Calculated properties

Task: estimate the PBEsol+DMFT at 600 K with a fixed double counting, paramagnetic result for tetragonal Fe$_5$GeB$_2$ in I4/mcm.
Answer: energy gap from paramagnetic DMFT 0.0 eV, DMFT mass renormalization 2.90, Sommerfeld coefficient γ per formula unit from DMFT 120.9 mJ/(mol K²), maximum instantaneous local moment along a single axis (DMFT) 2.12 μB and maximum persistent local magnetic moment along one axis in the paramagnetic state (DMFT) 1.35 μB

Q: What does r²SCAN+DMFT at 600 K with a fixed double counting, paramagnetic give for orthorhombic Mn$_3$Ti$_3$GeSi$_2$ in Pnma?
A: The energy gap from paramagnetic DMFT is 0.0 eV, the maximum instantaneous local moment along a single axis (DMFT) is 2.51 μB and the maximum persistent local magnetic moment along one axis in the paramagnetic state (DMFT) is 1.73 μB.

Q: What does PBEsol+DMFT at 600 K with J = 0.1 eV, paramagnetic give for tetragonal V$_4$Cs$_2$O$_9$ in I-42d (j: 0.1, double counting: following, bands: pbesol, kelvin: 600)?
A: The energy gap from paramagnetic DMFT is 0.0 eV, the maximum persistent local magnetic moment along one axis in the paramagnetic state (DMFT) is 0.84 μB and the maximum instantaneous local moment along a single axis (DMFT) is 1.50 μB.

Q: What does r²SCAN+DMFT at 600 K with a fixed double counting, paramagnetic give for hexagonal Mn$_3$C in P6$_3$22 (double counting: fixed, bands: r2scan, kelvin: 600)?
A: The energy gap from paramagnetic DMFT is 0.0 eV, the DMFT local moment m$_{loc}$ on long timescales is 2.24 μB and the DMFT local moment μ$_{loc}$ (instantaneous) is 2.87 μB.